| compound | space group | method | result |
|---|---|---|---|
| MgCoGeO4 | Imma | r²SCAN+U | Neel temperature 13 K; mean field temperature 21 K; Curie Weiss temperature -38 K; magnon bandwidth 4.7 meV; fastest magnon speed 2.4 km/s; slowest magnon speed 1.2 km/s |
| K4IrO5 | I4, #79 | r2SCAN | Neel temperature 16 K; mean field temperature 24 K; Curie Weiss temperature -43 K; magnon bandwidth 5.3 meV; fastest magnon speed 3.2 km/s; slowest magnon speed 0.92 km/s |
| Rb2CuBr4 | P4/mmm, #123 | r²SCAN+U+rVV10 | Neel temperature 42 K; mean field temperature 73 K; Curie Weiss temperature -73 K; magnon bandwidth 38 meV; fastest magnon speed 30 km/s; slowest magnon speed 4.4 km/s |
| Cu3(PO4)2 | P21/c | r²SCAN+U | Neel temperature 9.8 K; mean field temperature 25 K; Curie Weiss temperature -21 K |
| Ba2Ni3F10 | C2/m, #12 | r²SCAN+U | Neel temperature 42 K; mean field temperature 104 K; Curie Weiss temperature -76 K; magnon bandwidth 34 meV; fastest magnon speed 5.2 km/s; slowest magnon speed 3.3 km/s |
| Ba3Sn2VO9 | C2/m, #12 | r²SCAN+U | Neel temperature 0.78 K; mean field temperature 5.1 K; Curie Weiss temperature -4.6 K |
| Zr4MnN2 | Cmcm, #63 | r2SCAN | Neel temperature 514 K; mean field temperature 649 K; magnon bandwidth 184 meV; fastest magnon speed 84 km/s; slowest magnon speed 42 km/s |
| CaMg6VO8 | P4/mmm | r2SCAN | Neel temperature 163 K; mean field temperature 386 K; Curie Weiss temperature -373 K; magnon bandwidth 69 meV; fastest magnon speed 32 km/s |